{"compound": "rock-salt potassium bromide", "space_group": "Fm-3m", "method": "r2SCAN+rVV10", "unit cell volume (8 atoms) [Å³]": 279.8, "volume per atom [Å³]": 34.97}
{"compound": "Sc3PS2", "space_group": "C2/c", "method": "MACE-MPA-0 (machine-learned potential)", "volume of the conventional unit cell (Z = 4) [Å³]": 431.6}
{"compound": "PtNa2Se2", "space_group": "Cmc2_1", "method": "r2SCAN+rVV10", "volume of the unit cell [Å³]": 441.0, "number of formula units Z": 4}
{"compound": "Al6Fe3Ti2Hf", "space_group": "Imm2", "method": "MACE-MPA-0 (machine-learned potential)", "unit cell volume [Å³]": 339.5, "number of atoms in the cell": 24}
{"compound": "In2HgSrGe", "space_group": "I4mm", "method": "rev-vdW-DF2", "cell volume V (10 atoms) [Å³]": 276.9, "volume per atom [Å³]": 27.69}
{"compound": "NaInAsH", "space_group": "P63mc", "method": "LDA", "unit cell volume (8 atoms) [Å³]": 160.7, "volume per atom [Å³]": 20.08}
{"compound": "TaGaC2", "space_group": "P6_3mc", "method": "revPBE", "cell volume V [Å³]": 112.5, "number of formula units Z": 2}
{"compound": "HfNbO4", "space_group": "Pc", "method": "SevenNet-0 (machine-learned potential)", "unit cell volume [Å³]": 133.9, "number of atoms in the cell": 12, "volume per atom [Å³]": 11.16}
{"compound": "Cu2CdSnTe4", "space_group": "I-42m", "method": "r2SCAN", "cell volume V [Å³]": 484.2, "number of atoms in the cell": 16, "volume per atom [Å³]": 30.26}
{"compound": "PdMoTi2", "space_group": "Fm-3m", "method": "PBEsol", "volume of the conventional unit cell (16 atoms) [Å³]": 240.0}
{"compound": "Ga2In4PNAs4", "space_group": "C222", "method": "PET-MAD-S 1.6 (machine-learned potential)", "unit cell volume (Z = 2) [Å³]": 566.4, "volume per atom [Å³]": 23.60}
{"compound": "Zr3HfO8", "space_group": "C2/c", "method": "MACE-MPA-0 (machine-learned potential)", "volume of the unit cell [Å³]": 559.5, "number of atoms in the cell": 48, "volume per atom [Å³]": 11.66}
{"compound": "Na2PdS2", "space_group": "Cmc21", "method": "r2SCAN", "volume of the unit cell [Å³]": 398.8, "number of formula units Z": 4}
{"compound": "Sn2Ca3O7", "space_group": "Cmcm", "method": "MACE-MPA-0 (machine-learned potential)", "unit cell volume [Å³]": 652.4, "number of atoms in the cell": 48}
{"compound": "VCa3CAs2", "space_group": "P-6m2", "method": "PBEsol", "volume of the unit cell [Å³]": 151.9, "number of atoms in the cell": 7}
{"compound": "PuYRb2Te4", "space_group": "P2/m", "method": "r2SCAN+rVV10", "cell volume V (8 atoms) [Å³]": 301.5}
{"compound": "Ni4CaB4", "space_group": "P4_2/n", "method": "r2SCAN", "unit-cell volume [Å³]": 186.8, "number of formula units Z": 2}
{"compound": "AlNdCaO4", "space_group": "Pnma", "method": "HSE06", "cell volume V [Å³]": 408.8, "number of atoms in the cell": 28}
{"compound": "SrPt3Cu2", "space_group": "P6/mmm", "method": "PBEsol", "unit-cell volume (Z = 1) [Å³]": 102.4}
{"compound": "Mo2As2P", "space_group": "Cm", "method": "PET-OMat-S (machine-learned potential)", "unit cell volume [Å³]": 342.1, "number of atoms in the cell": 20}
{"compound": "Lu3O4Cl", "space_group": "Cm", "method": "r2SCAN", "conventional cell volume (Z = 2) [Å³]": 237.9, "volume per atom [Å³]": 14.87}
{"compound": "CuCo2Ti2", "space_group": "P4/mbm", "method": "PBEsol", "cell volume (Z = 2) [Å³]": 127.4}
{"compound": "Tm6IO12", "space_group": "R-3", "method": "r2SCAN", "volume of the conventional unit cell (hexagonal axes, Z = 3) [Å³]": 745.6}
{"compound": "LiHB2O4", "space_group": "P1", "method": "r2SCAN", "unit-cell volume [Å³]": 72.24, "number of atoms in the cell": 8, "volume per atom [Å³]": 9.030}